First-principles data

Q: What does PBEsol give for trigonal AlB<sub>3</sub>N<sub>2</sub>Sb<sub>2</sub> (P3m1)?
A: The unit cell volume is 104.4 Å³ and the number of formula units Z is 1.

Q: What does PBEsol give for tetragonal Ag<sub>2</sub>Sc (I4/mmm)?
A: The unit cell volume (6 atoms) is 108.0 Å³.

Q: What does PBE give for hexagonal PbHgNi<sub>2</sub> (P-6m2)?
A: The unit cell volume (Z = 3) is 221.5 Å³.

Task: estimate the r2SCAN result for tetragonal Ti<sub>2</sub>Zr<sub>2</sub>GeSi (P4mm).
Answer: unit cell volume (6 atoms) 107.2 Å³ and volume per atom 17.87 Å³

Task: estimate the r2SCAN+D4 result for tetragonal GaCaBa<sub>2</sub>O (P4/mmm).
Answer: unit cell volume (Z = 1) 143.4 Å³ and volume per atom 28.67 Å³

Task: estimate the r2SCAN+rVV10 result for monoclinic USr<sub>2</sub>Li<sub>2</sub>Te<sub>5</sub> (C2/m).
Answer: unit cell volume 629.4 Å³ and number of formula units Z 2

Q: What does PBEsol give for Ba2Cu2PAs (P-6m2)?
A: The unit cell volume is 141.5 Å³ and the number of formula units Z is 1.

Q: What does SevenNet-0+D3(BJ) (machine-learned potential) give for LaBiAl2O6 (I-42m)?
A: The unit cell volume is 215.9 Å³, the number of atoms in the cell is 20 and the volume per atom is 10.80 Å³.

Q: What does PBE+D3(BJ) give for 3R-MoSSe (R3m)?
A: The unit cell volume (hexagonal axes, Z = 3) is 165.6 Å³ and the volume per atom is 18.40 Å³.

Q: What does PBE+U give for MgNiHfO4 (P4122)?
A: The unit cell volume is 330.4 Å³ and the number of formula units Z is 4.

Q: What does r2SCAN+rVV10 give for La3Al2Se7 (P3)?
A: The unit cell volume (Z = 2) is 635.3 Å³ and the volume per atom is 26.47 Å³.

Task: estimate the PET-OMat-S (machine-learned potential) result for Sn2CuIn (P4/mmm).
Answer: unit cell volume (Z = 1) 93.61 Å³ and volume per atom 23.40 Å³

Task: estimate the r2SCAN result for LiPbNdIrO6 (P21).
Answer: unit cell volume 280.2 Å³, number of atoms in the cell 20 and volume per atom 14.01 Å³

Task: estimate the r2SCAN result for SrGeV2O8 (C2/m).
Answer: unit cell volume (24 atoms) 329.8 Å³ and volume per atom 13.74 Å³

Task: estimate the MACE-MPA-0 (machine-learned potential) result for NaLiGe2Cl6 (R3).
Answer: unit cell volume (hexagonal axes) 861.1 Å³, number of atoms in the cell 30 and volume per atom 28.70 Å³

Task: estimate the r2SCAN+U result for monoclinic MoNa<sub>2</sub>F<sub>5</sub> (C2/c).
Answer: unit cell volume 457.9 Å³ and number of atoms in the cell 32

Q: What does r2SCAN+rVV10 give for rhombohedral Pu<sub>3</sub>CeTl<sub>4</sub>S<sub>8</sub> (R-3m)?
A: The unit cell volume (hexagonal axes, 48 atoms) is 1306 Å³.

Q: What does PBEsol give for rhombohedral AgPdN<sub>2</sub> (R-3m)?
A: The unit cell volume (hexagonal axes) is 147.7 Å³ and the number of formula units Z is 3.

Task: estimate the r2SCAN result for monoclinic Cd<sub>3</sub>Zn<sub>3</sub>Ru (C2/m).
Answer: unit cell volume 249.4 Å³ and number of formula units Z 2

Q: What does r2SCAN give for trigonal Tl<sub>6</sub>Si<sub>2</sub>O<sub>7</sub> (P-3)?
A: The unit cell volume (Z = 2) is 650.4 Å³ and the volume per atom is 21.68 Å³.

Q: What does LDA give for triclinic GaPOS<sub>3</sub> (P1)?
A: The unit cell volume is 117.5 Å³ and the number of formula units Z is 1.

Q: What does PBEsol give for DyIr3B2 (No. 191)?
A: The unit cell volume (6 atoms) is 79.17 Å³.

Q: What does PBE give for orthorhombic VZr (Cmmm) (remark: not the ground state)?
A: The unit cell volume (Z = 2) is 72.91 Å³.

Task: estimate the Stillinger-Weber (force field) result for trigonal Zn<sub>2</sub>SeTe (P3m1).
Answer: unit cell volume 102.6 Å³ and number of formula units Z 1

Task: estimate the r2SCAN result for HfCoH7 (F-43m).
Answer: unit cell volume 240.8 Å³ and number of atoms in the cell 36

Task: estimate the SevenNet-0+D3(BJ) (machine-learned potential) result for tetragonal GaAgSe<sub>2</sub> (P-4m2).
Answer: unit cell volume (4 atoms) 98.23 Å³ and volume per atom 24.56 Å³

Q: What does HSE06 give for 2H β-CuCNS?
A: The unit cell volume (8 atoms) is 143.3 Å³ and the volume per atom is 17.91 Å³.

Task: estimate the PET-OMat-S (machine-learned potential) result for orthorhombic Ga<sub>5</sub>AlP<sub>4</sub>Bi<sub>2</sub> (Pmm2).
Answer: unit cell volume 294.2 Å³, number of formula units Z 1 and volume per atom 24.51 Å³

Q: What does r2SCAN give for monoclinic NiIrCoRuSi<sub>8</sub> (P2/m)?
A: The unit cell volume is 165.8 Å³, the number of formula units Z is 1 and the volume per atom is 13.81 Å³.

Q: What does PBE give for double perovskite WCuSr<sub>2</sub>O<sub>6</sub>?
A: The unit cell volume is 257.1 Å³ and the number of formula units Z is 2.

Task: estimate the r2SCAN result for orthorhombic Zn<sub>2</sub>CdSSe<sub>2</sub> (C222).
Answer: unit cell volume (Z = 2) 254.0 Å³

Task: estimate the SevenNet-0 (machine-learned potential) result for Ag3HfF7 (Cm).
Answer: unit cell volume (22 atoms) 347.1 Å³